crystal & symmetry & method & remark & result \\
\hline
InMg₈Ag₁₅Ge₈Se₃₂ & P2 & HSEsol & - & unit cell volume (Z = 1) 1619 Å³ \\
Zr3TiNb2N6 & C2/m & r²SCAN & - & unit cell volume 269.4 Å³; number of formula units Z 2 \\
HfFeF₆ & Immm & r2SCAN+U & - & unit cell volume 268.8 Å³; number of formula units Z 2 \\
Al₂PuCmO₆ & Cm & r²SCAN & - & unit cell volume (20 atoms) 211.2 Å³; volume per atom 10.56 Å³ \\
Th₂SbN₂ & I4/mmm & r2SCAN+rVV10 & - & unit cell volume (10 atoms) 224.8 Å³; volume per atom 22.48 Å³ \\
Ga₂GeO₅ & C2/c & r²SCAN & - & unit cell volume (32 atoms) 312.6 Å³ \\
Pd₆SrAs₂ & P4/mmm & r²SCAN & - & unit cell volume 160.7 Å³; number of formula units Z 1 \\
CuBa₂Si & R3m & PET-OMAD-S (machine-learned potential) & - & unit cell volume (hexagonal axes) 426.2 Å³; number of atoms in the cell 12; volume per atom 35.52 Å³ \\
ReCs₂FBr₅ & I4mm & PBEsol & not the ground state & unit cell volume (18 atoms) 589.5 Å³ \\
SnPb₂MgS₄ & P2/m & LDA & - & unit cell volume 180.9 Å³; number of formula units Z 1; volume per atom 22.61 Å³ \\
GaAgKCsCl₆ & P4₂/mmc & PET-OMat-S (machine-learned potential) & - & unit cell volume 562.8 Å³; number of formula units Z 2; volume per atom 28.14 Å³ \\
Co₅AlTa₂ & C222 & r²SCAN & - & unit cell volume (Z = 2) 201.9 Å³ \\